H at an interstitial site in alpha-germanium nitride (in the growth that favours it most) was studied in r2SCAN with HSE06 band edges, where its formation energy at the VBM for charge state +1 equals -1.19 eV and its formation energy at the VBM for charge state -1 equals 5.38 eV.
A S dopant on an O site in MgSeO₄ (magnesium selenate) in Pnma (site 4c at 0.12 0.25 0.79, in equilibrium with the phases into which the crystal would decompose) was studied in r2SCAN with HSE06 band edges (remark: further charges may be stable), where its formation energy at the VBM for charge state +2 equals 3.61 eV, its formation energy at the VBM for charge state +1 equals 5.21 eV and its formation energy at the VBM for charge state 0 equals 7.25 eV.
Within r2SCAN+rVV10 with HSE06 band edges, an I dopant on a Se site in ScAgP₂Se₆ in P3̄1c (in the growth that favours it most) (remark: further charges may be stable) is found to have a formation energy at the VBM for charge state +1 of 0.84 eV, a formation energy at the VBM for charge state 0 of 2.03 eV and a formation energy at the VBM for charge state -1 of 3.07 eV.
A Li dopant on a Mg site in MgGeO₃ (magnesium metagermanate) in Pbca (site 8c at 0.16 0.12 0.51, in the growth that favours it most) was studied in r2SCAN with HSE06 band edges (remark: further charges may be stable), where its formation energy at the VBM for charge state 0 equals 1.57 eV and its formation energy at the VBM for charge state -1 equals 3.36 eV.
Within r2SCAN with HSE06 band edges, a Si antisite on the Ge site in BaGeSi₃O₉ in P6̄c2 (in the growth that favours it most) is found to have a formation energy at the VBM for charge state +1 of -0.75 eV.
Ti on Al's site in Ca3Al3NbSi2O14 in P321 (in the growth that favours it most) was studied in r2SCAN with HSE06 band edges, where its formation energy at the VBM for charge state +1 equals -3.46 eV and its formation energy at the VBM for charge state -1 equals 5.86 eV.
A K self-interstitial in SrK₂P₄O₁₂ in I4̄ (in the growth that favours it most) was studied in r2SCAN with HSE06 band edges (remark: further charges may be stable), where its formation energy at the VBM for charge state +1 equals -3.77 eV.
A Ge dopant on a P site in CdSbP in C2 (in the growth that favours it most) was studied in r2SCAN+rVV10 with HSE06 band edges, where its formation energy at the VBM for charge state 0 equals 1.08 eV and its formation energy at the VBM for charge state -1 equals 1.08 eV.